Calculated properties

Formula & Space group & Theory & Result \\
\hline
chalcopyrite AgAlSe2 & I-42d, tetragonal & r²SCAN & unit cell volume (Z = 4) 393.1 Å³; volume per atom 24.57 Å³ \\
O4TaY & Cmc2_1, orthorhombic & HSE06 & unit cell volume (24 atoms) 316.1 Å³ \\
Te3Ti & P2_1/m, monoclinic & rev-vdW-DF2 & unit cell volume (8 atoms) 215.3 Å³; volume per atom 26.91 Å³ \\
Al3CuTi2 & R-3m, rhombohedral & r²SCAN & unit cell volume (hexagonal axes) 272.3 Å³; number of atoms in the cell 18 \\
GaNdO4Sr & Pna2_1, orthorhombic & r²SCAN & unit cell volume 368.8 Å³; number of atoms in the cell 28 \\
Cu3Se2TaTe2 & Cmm2, orthorhombic & PBEsol & unit cell volume 377.8 Å³; number of formula units Z 2; volume per atom 23.61 Å³ \\
O3Rh2 & Ia-3, cubic & r²SCAN & unit cell volume 872.8 Å³; number of atoms in the cell 80; volume per atom 10.91 Å³ \\
Ca3CdSe4 & I4/mmm & r2SCAN+rVV10 & unit cell volume (16 atoms) 400.8 Å³ \\